CaTi3Bi4 in Fmmm by r²SCAN → volume of the unit cell 1561 Å³, number of formula units Z 8
RuSi4P4 in C2 by r²SCAN → unit cell volume 606.2 Å³, number of atoms in the cell 36, volume per atom 16.84 Å³
Ca2Pt6GeP in Pmmn by r²SCAN → volume of the conventional unit cell 380.4 Å³, number of atoms in the cell 20, volume per atom 19.02 Å³
La4CoPdSn8 in Cm by GGA-PBEsol → unit cell volume (28 atoms) 720.5 Å³
SiSnBi in Cm by SevenNet-l3i5 (machine-learned potential) → unit cell volume 154.6 Å³, number of formula units Z 2
CoP3 skutterudite by BLYP → unit cell volume 489.6 Å³, number of atoms in the cell 32, volume per atom 15.30 Å³
Na4In4Po3Te in Cm by r²SCAN → volume of the unit cell 800.4 Å³, number of formula units Z 2
SbGaTe3 in P21/m by rVV10 → unit cell volume (Z = 2) 339.6 Å³
Sr3Ga2P4 in Pnnm by HSE → volume of the conventional unit cell 451.8 Å³, number of formula units Z 2, volume per atom 25.10 Å³
Lu16Cu15MoO48 in P-1 by r2SCAN+U → unit cell volume 872.8 Å³, number of formula units Z 1
C4H6CdN8S2 in P21/c by r2SCAN+rVV10 → cell volume (42 atoms) 462.4 Å³, volume per atom 11.01 Å³
AgBeSiP5 in I-4 by HSEsol → unit cell volume (Z = 2) 278.6 Å³, volume per atom 17.41 Å³
hexagonal TaB2 by r²SCAN → unit cell volume (3 atoms) 27.33 Å³, volume per atom 9.110 Å³
Zn3SSe2 in I-4m2 by GGA-PBEsol → conventional cell volume (Z = 2) 255.2 Å³, volume per atom 21.27 Å³
LaPb3 in Pm-3m by SCAN → unit cell volume 119.0 Å³, number of formula units Z 1, volume per atom 29.74 Å³
V3Cr2C2N3 in R3m by SevenNet-l3i5 (machine-learned potential) → unit cell volume (hexagonal axes, Z = 3) 267.3 Å³
AuLi in Pmma by PET-MAD-S 1.6 (machine-learned potential) (remark: doubtful) → unit-cell volume (Z = 2) 60.11 Å³
PdAl2 in Fm-3m by DFT-LDA → volume of the conventional unit cell 199.4 Å³, number of formula units Z 4
NaScTi2O6 in R3 by GGA-PBEsol → cell volume V (hexagonal axes) 325.4 Å³, number of atoms in the cell 30
TaF3 in Pm-3m by DFT-LDA → unit cell volume 65.96 Å³, number of atoms in the cell 4
Sc2RhZn in Fm-3m by PET-MAD-S 1.6 (machine-learned potential) → unit cell volume (16 atoms) 278.5 Å³
GaB2NAs2 in P3m1 by r²SCAN → unit cell volume 78.78 Å³, number of atoms in the cell 6
Hf2Zn in I4/mmm by GGA-PBEsol → volume of the unit cell (6 atoms) 113.1 Å³
NaCo3O4 in I-42m by r2SCAN+U → conventional cell volume 197.9 Å³, number of atoms in the cell 16